| compound | space group | functional | result |
|---|---|---|---|
| C7H8O | P21 | r2SCAN+rVV10 | stiffness matrix element C11 15.7 GPa; stiffness matrix element C12 10.7 GPa; stiffness matrix element C13 6.3 GPa; stiffness matrix element C22 21.2 GPa; stiffness matrix element C23 8.1 GPa; stiffness matrix element C33 15.5 GPa |
| Ge4MoNb | C2/m | r²SCAN | stiffness matrix element C46 -2.4 GPa |
| Ba3S7Sb2 | C2/c | r2SCAN+rVV10 | stiffness matrix element C11 55.0 GPa; stiffness matrix element C12 14.5 GPa; stiffness matrix element C13 12.5 GPa; stiffness matrix element C22 64.6 GPa; stiffness matrix element C23 14.9 GPa; stiffness matrix element C33 59.2 GPa |
| AlCu2O7Sr2Y | Ima2 | r²SCAN | stiffness matrix element C44 72.9 GPa; stiffness matrix element C55 51.3 GPa; stiffness matrix element C66 54.4 GPa |
| Ca2Fe2Ge2C | C2/m | r²SCAN | stiffness matrix element C44 61.9 GPa; stiffness matrix element C55 51.9 GPa; stiffness matrix element C66 51.5 GPa; stiffness matrix element C15 9.1 GPa; stiffness matrix element C25 9.4 GPa; stiffness matrix element C35 -13.6 GPa |
| GdO3V | P-1 | r2SCAN+U | stiffness matrix element C44 66.4 GPa; stiffness matrix element C55 67.4 GPa; stiffness matrix element C66 54.1 GPa; stiffness matrix element C14 8.1 GPa; stiffness matrix element C15 19.1 GPa; stiffness matrix element C16 -13.1 GPa |
| ScSe2 | C2/m | r²SCAN | stiffness matrix element C46 4.1 GPa |
| S5SnY6 | C2/m | r²SCAN | stiffness matrix element C46 26.8 GPa |
| AgCaMg11 | C2/m | r²SCAN | stiffness matrix element C44 34.1 GPa; stiffness matrix element C55 23.3 GPa; stiffness matrix element C66 20.0 GPa; stiffness matrix element C15 1.4 GPa; stiffness matrix element C25 -3.5 GPa; stiffness matrix element C35 -0.4 GPa |
| C3H7CoNO7 | P212121 | r2SCAN+U+rVV10 | stiffness matrix element C11 45.8 GPa; stiffness matrix element C12 21.8 GPa; stiffness matrix element C13 13.7 GPa; stiffness matrix element C22 43.5 GPa; stiffness matrix element C23 11.5 GPa; stiffness matrix element C33 23.8 GPa |
| Ge5SbY8 | I-4 | r²SCAN | stiffness matrix element C11 141 GPa; stiffness matrix element C12 29.7 GPa; stiffness matrix element C13 35.9 GPa; stiffness matrix element C33 146 GPa; stiffness matrix element C44 36.1 GPa; stiffness matrix element C66 32.7 GPa |
| C7H13NO2 | P-1 | r2SCAN+rVV10 | stiffness matrix element C11 38.2 GPa; stiffness matrix element C12 9.3 GPa; stiffness matrix element C13 9.2 GPa; stiffness matrix element C22 35.3 GPa; stiffness matrix element C23 5.7 GPa; stiffness matrix element C33 32.4 GPa |